DFT results

cesium rubidium plutonium fluoride (Cs3Rb2PuF9) [P-3m1]
functional: r²SCAN
electron density-of-states effective mass: 19 mₑ
conduction-band effective DOS at room temperature: 2.1e+21 per cm³
energy separation to the next conduction band of the same spin: 0.69 eV
E_CBM(opposite spin) − E_CBM: 0.94 eV
hole density-of-states effective mass: 20 mₑ
effective density of states in the valence band at room temperature: 2.2e+21 per cm³